| Formula | Symmetry | Method | Result |
|---|---|---|---|
| InAlB2N4 | R3m | PET-MAD-S 1.6 (machine-learned potential) | volume of the conventional unit cell (hexagonal axes, 24 atoms) 222.4 Å³; volume per atom 9.265 Å³ |
| gallium copper indium oxide (GaCu2InO4) | P2/m | GGA-PBE | volume of the unit cell 102.6 Å³; number of atoms in the cell 8 |
| Ti2Co2Al intermetallic | Immm | r2SCAN+rVV10 | cell volume (Z = 2) 135.0 Å³; volume per atom 13.50 Å³ |
| D023 ZrAl3 | I4/mmm | MACE-MPA-0 (machine-learned potential) | cell volume 275.0 Å³; number of atoms in the cell 16 |
| Bi2In2GaSbSe9 | Cm | rev-vdW-DF2 | volume of the conventional unit cell 799.7 Å³; number of atoms in the cell 30 |
| nickel beryllium nitride (Ni2Be5N2) | Immm | GGA-PBE | unit-cell volume 148.1 Å³; number of atoms in the cell 18; volume per atom 8.230 Å³ |
| SrCaCoMoO6 | I-4 | SevenNet-l3i5 (machine-learned potential) | volume of the unit cell (20 atoms) 248.6 Å³ |
| RuCo intermetallic | Pmma | r2SCAN meta-GGA | conventional cell volume 48.27 Å³; number of formula units Z 2; volume per atom 12.07 Å³ |
| copper gallium aluminum oxide (Cu2GaAlO4) | P2/m | GGA-PBE | unit cell volume 87.38 Å³; number of atoms in the cell 8 |
| Cs2NbSe2S | C2/m | r2SCAN+rVV10 | unit cell volume 900.0 Å³; number of atoms in the cell 24 |
| cesium bromide (CsBr) | P63/mmc | PET-MAD-S 1.6 (machine-learned potential) | unit cell volume 241.4 Å³; number of formula units Z 2 |
| LiBrF6 | R-3m | r2SCAN meta-GGA | unit-cell volume (hexagonal axes, 24 atoms) 356.9 Å³; volume per atom 14.87 Å³ |
| NbW2Ge2Si4 | Fmm2 | PET-OMAD-S (machine-learned potential) | unit cell volume (Z = 4) 511.9 Å³; volume per atom 14.22 Å³ |
| Cu2HfRuS5 | I-4 | r2SCAN+rVV10 | volume of the conventional unit cell 2537 Å³; number of formula units Z 16 |
| pyrochlore Bi2Ir2O7 | - | MACE-MPA-0 (machine-learned potential) | unit-cell volume (88 atoms) 1138 Å³ |
| In7P2As2Sb3 | R3m | PBEsol+D3 | unit cell volume (hexagonal axes) 1253 Å³; number of formula units Z 3 |